First-principles data

DFT-HSE06 run on Mg2Ga [R32], neutral Mg vacancy (next to 4 Ga and 8 Mg), 24-atom cell, Ga-rich (remark: doubtful: it includes the strain energy of another functional's geometry) finished: defect formation enthalpy ΔHf = 0.58 eV
r²SCAN+DMFT at 600 K with a fixed double counting run on Ta2V2C3 [C2/m] finished: DMFT magnetic-ion character of the band-edge states (lesser of the two edge values, 0 if there is no gap or a broad band defines it) = 0.00 %
r²SCAN+U run on Li2CuFeRh4O9 [Cm] finished: net magnetic moment μ = 0.00 Bohr magnetons per atom
DFT-r2SCAN run on MnCo3 [P-6m2] finished: (ρλ)_max (worst transport axis) = 13.6 ×10⁻¹⁶ Ω m², degree of transport spin polarisation = 76 %
r²SCAN+U run on BaMn2V2O8 [I41/acd], T = 300 K finished: cutoff frequency for 50% of the phonon heat transport = 49 cm^-1, cutoff frequency for 90% of the phonon heat transport = 193 cm^-1
DFT-r2SCAN run on BaPd5Bi2 [Immm] finished: 450 nm reflectance = 46 %, 550 nm reflectance = 52 %, 633 nm reflectance = 54 %, 650 nm reflectance = 55 %
r²SCAN+rVV10 with HSE06 band edges run on As2Se3 [Pnma], Ge on As's site, site 4c at 0.05 0.25 0.17, in the growth that favours it most (remark: The perfect crystal gains by a distortion that a defect or a carrier set off in another calculation, so it is probably unstable at 0 K, and these numbers are for the undistorted form) finished: formation energy for EF in the middle of the band gap = 0.48 eV
r²SCAN+rVV10 run on C15H20Cl2SiZr [P-1] finished: mean energy of the filled chlorine 3p states measured from the valence band edge = -2.11 eV
DFT-r2SCAN run on SrMg4Sn3 [P4/mmm] finished: mean atomic volume = 27.2 Å^3/atom
rSCAN run on SrCaSi [F-43m] finished: electron effective mass = 0.51 m₀
r²SCAN+rVV10 run on Ti3C2Cl2/monolayer WSi2N4 finished: unrelaxed work of adhesion = 0.292 J/m^2, monolayer–substrate separation = 3.26 angstrom, WF of the contact = 4.75 eV, vacuum level shift on adding the 2D layer = -0.0184 eV
rev-vdW-DF2 run on RbTbSe2 [R-3m] finished: heat of formation = -1.79 eV atom⁻¹
the Bethe-Salpeter equation (on r²SCAN's bands) run on Rb5Na2Er3(IO3)F15 [P3m1], gap: G0W0 finished: Bethe-Salpeter binding energy Eb of the first singlet exciton = 2.223 eV, energy of the first bright exciton relative to the lowest singlet exciton = 0.000 meV, E(first non-dark singlet) − E(S1) = 0.000 meV, total oscillator strength density of the lowest-lying bright exciton = 0.51 per nm³, f_osc (first bright exciton, optimal polarization) = 0.8 per nm³, singlet–triplet energy gap ΔEST = 1075.2 meV
MGGAC run on Pd3Ni3GeSi2 [P31m], Co incorporated on the Si sublattice (CoSi), 1 out of 6 finished: mean density of states in a window of roughly ±0.4 eV centred on EF = 0.356 states/eV per atom, spin polarisation of the electronic states near the Fermi level = -11.55 %, net spin magnetic moment per cell = 3.103 Bohr magnetons, largest local magnetic moment (spin contribution) = 2.256 Bohr magnetons
DFT-r2SCAN run on NiRu2PtAl4 [R-3m] finished: σ_abs/V for a small spherical nanoparticle in water at λ = 400–700 nm = 19 μm²/μm³, σ_abs/V for a small spherical nanoparticle in water at λ = 700–1350 nm = 6.8 μm²/μm³
DFT-r2SCAN run on Ni3Rh2 [Immm] finished: bulk modulus K = 229 GPa